Calculated properties

CaCu2Al2 (space group I4/mmm) by DFT-r2SCAN -> mean atoms-in-molecules (AIM) charge on Ca 1.39 e, mean atoms-in-molecules (AIM) charge on Cu -1.79 e, mean atoms-in-molecules (AIM) charge on Al 1.10 e
In₃ZnNb₁₂ (space group Pmmm, orthorhombic) by DFT-r2SCAN -> mean atoms-in-molecules (AIM) charge on Nb 0.26 e, mean atoms-in-molecules (AIM) charge on Zn -0.71 e, mean atoms-in-molecules (AIM) charge on In -0.80 e
Zn(NO₃)₂·2H₂O (space group P2₁/c, monoclinic) by r2SCAN+rVV10 -> mean atoms-in-molecules (AIM) charge on Zn 1.45 e, mean atoms-in-molecules (AIM) charge on N 0.91 e, mean atoms-in-molecules (AIM) charge on H 0.64 e, mean atoms-in-molecules (AIM) charge on O -0.73 e
CuMgSr (space group P6̄2m, hexagonal) by DFT-r2SCAN -> mean atoms-in-molecules (AIM) charge on Sr 1.24 e, mean atoms-in-molecules (AIM) charge on Mg 0.89 e, mean atoms-in-molecules (AIM) charge on Cu -2.13 e
CrTcF6 (space group C2/m) by r2SCAN+U -> mean atoms-in-molecules (AIM) charge on Cr 2.05 e, mean atoms-in-molecules (AIM) charge on Tc 2.09 e, mean atoms-in-molecules (AIM) charge on F -0.69 e
ZnCuRh₂Sr₄ (space group P6̄m2, hexagonal) by r2SCAN+rVV10 -> mean atoms-in-molecules (AIM) charge on Sr 0.95 e, mean atoms-in-molecules (AIM) charge on Rh -1.45 e, mean atoms-in-molecules (AIM) charge on Cu -0.56 e, mean atoms-in-molecules (AIM) charge on Zn -0.34 e
AgPd₁₄Zr (space group P4/mmm, tetragonal) by DFT-r2SCAN -> mean atoms-in-molecules (AIM) charge on Zr 1.83 e, mean atoms-in-molecules (AIM) charge on Pd -0.14 e, mean atoms-in-molecules (AIM) charge on Ag 0.16 e
GaCo₂Sr (space group P6₃/mmc, hexagonal) by DFT-r2SCAN -> mean atoms-in-molecules (AIM) charge on Sr 1.33 e, mean atoms-in-molecules (AIM) charge on Co -0.50 e, mean atoms-in-molecules (AIM) charge on Ga -0.33 e